Task: estimate the DFT-HSE06 result for Pb4CdTeS4 (Immm, #71).
Answer: unit cell volume 534.6 Å³ and number of formula units Z 2

Task: estimate the DFT-PBEsol result for CsCu2Cl2I (P21/m, #11).
Answer: unit cell volume (Z = 2) 332.6 Å³

Q: What does DFT-HSE06 give for CoNiAgCu intermetallic (Pmm2, #25)?
A: The unit cell volume (Z = 1) is 54.64 Å³.

Task: estimate the DFT-r2SCAN result for RbKS3 (rubidium potassium sulfide) (Cmc21, #36).
Answer: unit cell volume 575.3 Å³ and number of atoms in the cell 20

Task: estimate the DFT-PBEsol result for ScBN2 (P3m1, #156).
Answer: unit cell volume 155.6 Å³ and number of atoms in the cell 16

Task: estimate the DFT-r2SCAN result for Hf3TiC4 (hafnium titanium carbide) (Pm-3m, #221).
Answer: unit cell volume 95.76 Å³ and number of formula units Z 1

Task: estimate the DFT-PBEsol result for CdHgSSe (P3m1, #156).
Answer: unit cell volume 109.1 Å³ and number of formula units Z 1

Q: What does DFT-PBEsol give for Mg2PbCl6 (magnesium lead chloride) (P-31m, #162)?
A: The unit cell volume is 221.9 Å³ and the number of atoms in the cell is 9.

Task: estimate the SevenNet-l3i5 (machine-learned potential) result for Ca4Mg3PbGe4 (P-43m).
Answer: unit cell volume 319.9 Å³ and number of atoms in the cell 12

Q: What does DFT-PBEsol give for Co5Ni3Pt2 (Amm2)?
A: The unit cell volume is 230.4 Å³ and the number of atoms in the cell is 20.

Q: What does MEAM (force field) give for Cu (Fm-3m, #225)?
A: The unit cell volume (4 atoms) is 47.18 Å³.

Q: What does DFT-PBEsol give for AgTaN2 (silver tantalum nitride) (R-3m, #166)?
A: The unit cell volume (hexagonal axes, Z = 3) is 148.0 Å³.

Task: estimate the DFT-PBEsol result for Hf3ZrGaSi (hafnium zirconium gallium silicide) (C2, #5).
Answer: unit cell volume 225.8 Å³ and number of atoms in the cell 12

Task: estimate the DFT-r2SCAN result for Ta2VNb3C6 (tantalum vanadium niobium carbide) (C2/m, #12).
Answer: unit cell volume 261.6 Å³ and number of formula units Z 2

Task: estimate the EAM (force field) result for FeNiCu2 (P4mm).
Answer: unit cell volume 46.55 Å³ and number of atoms in the cell 4

Task: estimate the DFT-r2SCAN result for AgCuHgGaS4 (I-4, #82).
Answer: unit cell volume 341.0 Å³, number of formula units Z 2 and volume per atom 21.31 Å³